DFT results

## orthorhombic Cu<sub>3</sub>SbSe<sub>3</sub> (space group Pnma, no. 62), V<sub>Se</sub> defect, 8d site (0.16, 0.06, 0.84)
DD-RSH-CAM results
remark: further charges may be stable
(2+/1+) charge transition level above the VBM: 0.19 eV
(2+/1+) charge transition level below the CBM: 1.39 eV
(1+/0) charge transition level above the VBM: 0.63 eV
(1+/0) charge transition level below the CBM: 0.95 eV

## Zn2SnSiAs4 (space group I-4), As vacancy
DD-RSH-CAM results
(1+/0) charge transition level above the VBM: 0.56 eV
(1+/0) charge transition level below the CBM: 0.94 eV
(0/1−) charge transition level above the VBM: 0.90 eV
(0/1−) charge transition level below the CBM: 0.59 eV

## orthorhombic perovskite barium titanate, Ti<sub>i</sub> defect
r2SCAN with HSE06 band edges results
remark: further charges may be stable; By its imaginary polar vibration the perfect crystal would distort at 0 K, and these numbers are for the undistorted form
(4+/3+) charge transition level above the VBM: 2.37 eV
(3+/2+) charge transition level above the VBM: 3.67 eV

## orthorhombic MgZn<sub>2</sub>S<sub>3</sub> (space group Imm2, no. 44), S<sub>i</sub> defect
HSE06 results
remark: further charges may be stable
(2+/0) charge transition level above the VBM: 0.38 eV
(2+/0) charge transition level below the CBM: 3.32 eV
(0/2−) charge transition level above the VBM: 3.47 eV
(0/2−) charge transition level below the CBM: 0.22 eV

## m-hafnium oxide, Sc<sub>Hf</sub>-Si<sub>Hf</sub>
PBE0 results
remark: the host may rearrange around Sc_Hf–Si_Hf(+1)
(2+/1+) charge transition level above the VBM: 0.58 eV
(1+/0) charge transition level above the VBM: 0.80 eV

## amorphous SrTiO3, F on O's site, mean over sites
r2SCAN results
remark: the same calculation in HSE06 failed its lab check; a learned potential made the glass
(1+/0) charge transition level above the VBM: 3.23 eV
(0/1−) charge transition level above the VBM: 3.36 eV
(1+/1−) charge transition level above the VBM: 3.30 eV

## hexagonal lanthanum oxide, Zr<sub>La</sub>-V<sub>La</sub>
PBE0 results
(2−/3−) charge transition level above the VBM: 5.46 eV

## Li4SrP2 (space group R-3m), interstitial H
DD-RSH-CAM results
(1+/1−) charge transition level above the VBM: 1.06 eV
(1+/1−) charge transition level below the CBM: 0.88 eV

## La2CuGaSe5 (space group Cmc21), Mg on Cu's site
r2SCAN+rVV10 with HSE06 band edges results
remark: further charges may be stable
(1+/0) charge transition level above the VBM: 1.39 eV
(1+/0) charge transition level below the CBM: 0.01 eV

## sapphire (alumina), C<sub>O</sub>-Cu<sub>i</sub>
HSE06 results
remark: the host may rearrange around C_O–Cu_i(+3); a level of C_O–Cu_i may be missing
(3+/1+) charge transition level above the VBM: 2.41 eV
(3+/1+) charge transition level below the CBM: 5.70 eV

## NaErS2 (space group R-3m), Ho on Na's site
r2SCAN with HSE06 band edges results
remark: further charges may be stable; 4f levels left out
(2+/1+) charge transition level above the VBM: 3.05 eV
(2+/1+) charge transition level below the CBM: 0.20 eV
(1+/0) charge transition level above the VBM: 3.20 eV
(1+/0) charge transition level below the CBM: 0.05 eV

## wurtzite AlN (space group P63mc), C on N's site next to C on N's site
PBE0 results
(2+/0) charge transition level above the VBM: 1.84 eV
(0/1−) charge transition level above the VBM: 2.16 eV
(1−/2−) charge transition level above the VBM: 3.12 eV

## monoclinic YP<sub>5</sub>O<sub>14</sub> (yttrium pentaphosphate) (space group C2/c, no. 15), O<sub>i</sub> defect
HSE06 results
remark: further charges may be stable
(2+/1+) charge transition level above the VBM: 0.16 eV
(2+/1+) charge transition level below the CBM: 7.34 eV
(1+/0) charge transition level above the VBM: 1.89 eV
(1+/0) charge transition level below the CBM: 5.61 eV
(0/2−) charge transition level above the VBM: 2.79 eV
(0/2−) charge transition level below the CBM: 4.70 eV

## orthorhombic CaAgSb (space group Pnma, no. 62), H<sub>i</sub> defect
HSE06 results
(0/1−) charge transition level above the VBM: 0.00 eV
(0/1−) charge transition level below the CBM: 0.42 eV

## tetragonal Ag<sub>2</sub>MgSiS<sub>4</sub> (space group I-4, no. 82), Ni<sub>Mg</sub> defect
HSE06 results
(0/1−) charge transition level above the VBM: 1.93 eV
(0/1−) charge transition level below the CBM: 1.00 eV

## luzonite-type In<sub>3</sub>GaAs<sub>4</sub> (space group P-43m, no. 215), O<sub>As</sub> defect
HSE06 results
(1+/0) charge transition level above the VBM: 0.58 eV
(1+/0) charge transition level below the CBM: 0.00 eV

## beta-GeS2 (space group P21/c), As on Ge's site, site 4e at 0.34 0.5 0.7
HSE06 results
(1+/0) charge transition level above the VBM: 1.82 eV
(1+/0) charge transition level below the CBM: 1.65 eV
(0/1−) charge transition level above the VBM: 2.28 eV
(0/1−) charge transition level below the CBM: 1.19 eV

## Mg2CdZnS4 (space group I-42m), Cd vacancy
r2SCAN with HSE06 band edges results
(1−/2−) charge transition level above the VBM: 1.91 eV
(1−/2−) charge transition level below the CBM: 1.55 eV

## triclinic BaAg<sub>2</sub>SnSeS<sub>3</sub> (space group P1, no. 1), F<sub>Se</sub> defect
r2SCAN+rVV10 with HSE06 band edges results
(1+/1−) charge transition level above the VBM: 0.30 eV
(1+/1−) charge transition level below the CBM: 0.91 eV

## monoclinic ZrO2 (space group P21/c), Si on Zr's site
HSE06 results
(4+/2+) charge transition level above the VBM: 0.67 eV
(4+/2+) charge transition level below the CBM: 4.58 eV
(2+/0) charge transition level above the VBM: 1.30 eV
(2+/0) charge transition level below the CBM: 3.96 eV
(0/1−) charge transition level above the VBM: 4.62 eV
(0/1−) charge transition level below the CBM: 0.63 eV

## thortveitite-type scandium pyrogermanate, Fe<sub>Sc</sub> defect
HSE06 results
remark: further charges may be stable; The perfect crystal gains by a distortion that a defect or a carrier set off in another calculation, so it is probably unstable at 0 K, and these numbers are for the undistorted form
(3+/1+) charge transition level above the VBM: 0.43 eV
(3+/1+) charge transition level below the CBM: 5.90 eV
(1+/0) charge transition level above the VBM: 0.65 eV
(1+/0) charge transition level below the CBM: 5.68 eV
(0/1−) charge transition level above the VBM: 3.58 eV
(0/1−) charge transition level below the CBM: 2.75 eV

## orthorhombic SrAgScTe<sub>3</sub> (space group Pnma, no. 62), V<sub>Sc</sub> defect
r2SCAN+rVV10 with HSE06 band edges results
remark: further charges may be stable
(1+/2−) charge transition level above the VBM: 0.07 eV
(1+/2−) charge transition level below the CBM: 1.07 eV
(2−/3−) charge transition level above the VBM: 0.38 eV
(2−/3−) charge transition level below the CBM: 0.76 eV

## trigonal Sc<sub>2</sub>In<sub>4</sub>O<sub>9</sub> (space group P-3c1, no. 165), Zr<sub>Sc</sub> defect
HSE06 results
(1+/0) charge transition level above the VBM: 3.99 eV
(1+/0) charge transition level below the CBM: 0.02 eV

## monoclinic C<sub>10</sub>H<sub>14</sub>N<sub>8</sub>O<sub>4</sub>S<sub>2</sub> (space group P2<sub>1</sub>/c, no. 14), F<sub>O</sub> defect, 4e (0.41, 0.54, 0.65)
HSE06 results
(1+/1−) charge transition level above the VBM: 2.78 eV
(1+/1−) charge transition level below the CBM: 2.21 eV